Task: estimate the DFT-r2SCAN result for intermetallic FeIr3Zn2 (Cmmm, no. 65).
Answer: logarithmic volume derivative of the magnetic moment 0.59 and bulk modulus of elasticity 240 GPa

Task: estimate the DFT-r2SCAN result for titanium silver carbide (Ti4AgC3) (P63/mmc, no. 194).
Answer: total magnetic moment per atom 0.03 μB per atom

Q: What does r2SCAN+rVV10 give for calcium bismuth selenide (CaBi2Se4) (R-3m, no. 166) (at T = 300 K)?
A: The κL is 2.4 W/mK, the κL (isotopically pure) is 2.4 W/mK, the lattice thermal conductivity at a grain size of 100 nm is 1.7 W/mK, the lattice component of thermal diffusivity is 1.7 mm²/s, the CV/V is 1.42 MJ/(m³ K) and the heat-capacity-weighted phonon–phonon linewidth in per cent of frequency is 2.3.

Task: estimate the DFT-r2SCAN result for the (110) face of palladium bismuth sulfide (Pd3Bi2S2) (I213, no. 199) (top layer Pd, then S).
Answer: E_vac − EF 4.61 eV

Task: estimate the r2SCAN + SOC result for UO3 (I41/amd).
Answer: energy separation of the spin-split valence bands 0.00 meV, spin-splitting parameter α of the valence band 0.00 eV Å, conduction band spin-splitting energy 0.00 meV and k-linear conduction-band spin-splitting coefficient 0.00 eV Å

Task: estimate the DFT-r2SCAN result for rubidium palladium oxide (Rb3PdO2) (P41212, no. 92).
Answer: atomic volume 24.9 Å³ per atom

Q: What does r2SCAN+U give for sodium plutonium fluoride (NaPu2F8) (P-1, no. 2)?
A: The ρλ figure of merit along the worst transport axis is 497 ×10⁻¹⁶ Ω m² and the spin polarisation of the current is 100 %.

Q: What does DFT-r2SCAN give for Ba3SrMo4O16 (P1)?
A: The Bader partial charge averaged over Ba sites is 1.69 e, the Bader partial charge averaged over Sr sites is 1.71 e, the Bader partial charge averaged over Mo sites is 2.73 e and the Bader partial charge averaged over O sites is -1.10 e.

Task: estimate the DFT-PBEsol result for Al3B2P5 (R3m, no. 160).
Answer: lowest q = 0 optical phonon frequency ν_opt (minus sign if imaginary) 70.61 cm^-1

Task: estimate the r2SCAN with HSE06's shift result for amorphous In94W6 oxide (remark: a learned potential made the glass).
Answer: refractive index at 633 nm 2.137

Task: estimate the r2SCAN + SOC result for intermetallic ZrCo6Zn6 (Immm, no. 71).
Answer: orbital contribution to the Zr magnetic moment with spins oriented along the c axis 0.000 μ_B and orbital moment μL of Zr for spins parallel to the a axis -0.002 μ_B

Task: estimate the r2SCAN+U result for Ba2Cu(PO4)2 (C2/m).
Answer: maximum local spin magnetic moment μ_spin within a sphere 0.72 μ_B